DFT results

Compound  Symmetry  Method  Position of the strongest Raman peak [cm-1]  Integrated intensity of the strongest Raman line as a percentage of the total  Raman scattering efficiency of the most intense mode [×10⁻⁹ per cm per sr]  Total Raman efficiency S_tot [×10⁻⁹ per cm per sr]  Isotropic average of the electronic dielectric tensor
Ba1 N2 Zr1  P4/nmm  r2SCAN  713  29  840  2900  6.76